DFT results

[DFT (r2SCAN)] rubidium silver copper fluoride (Rb2AgCuF8) in Immm, no. 71: a-axis hole effective mass = 2.9 m₀, hole effective mass along b = 3.2 m₀
[DFT (r2SCAN)] La-Pt-In compound LaPt4In in F-43m, no. 216: Fermi-level density of states = 0.47 per eV per atom
[DFT (r2SCAN)] sodium lithium manganese oxide (Na12Li2Mn2O9) in P-3, no. 147: net spin moment = 0.40 Bohr magnetons per atom
[r2SCAN+rVV10] palladium rhenium oxide (PdRe2O8) in P-3, no. 147: 300 K effective density of valence-band states N_V = 2.1e+20 cm^-3, VB1–VB2 splitting in the spin channel of the VBM = 0.11 eV, ΔE to VB top of opposite spin = 0.74 eV
[DFT (r2SCAN)] CmAuAl4Ge2 in R-3m, no. 166: unscreened Drude plasma energy = 3.70 eV, lowest of the three principal unscreened plasma energies = 1.70 eV, ħω of the lowest plasmon = 15.34 eV, fraction of incident sunlight absorbed by an opaque specimen = 51 %, daylight transmittance of a 10 nm film = 21 %, energy width ΔE of the hyperbolic window = 0.18 eV
[DFT (r2SCAN)] lanthanum indium rhodium oxide (La2InRhO6) in P2_1/c, no. 14: C11 = 245 GPa, C12 = 160 GPa, C13 = 127 GPa, C22 = 233 GPa, C23 = 123 GPa, C33 = 274 GPa
[r2SCAN+U+rVV10] potassium titanium bromide (KTi2Br6) in C2/m, no. 12: electron effective mass along b = 2.6 m₀, electron m* (∥ a) = 2.9 m₀
[r2SCAN+rVV10] C10H12Br4CoN2 in P-1: calculated minimum vertical gap between the valence and conduction bands = 1.91 eV
[r2SCAN+U] lanthanum chromium iridium oxide (LaCrIrO6) in P-31c, no. 163: nearest-neighbour bond length d(Ir–O) = 1.94 Å, nearest-neighbour bond length d(Cr–O) = 1.95 Å, nearest-neighbour bond length d(La–O) = 2.44 Å
[DFT (r2SCAN)] Ca-Mg-Ga compound Ca3Mg2Ga4 in C2/m, no. 12: Fermi-level density of states = 0.39 per eV per atom
[DFT (r2SCAN)] K3NpSi2O8 in C2/m, no. 12: formation energy per atom = -2.79 eV/atom
[hybrid DFT (HSE06)] YScAuIn in F-43m: calculated E_g = 0.00 eV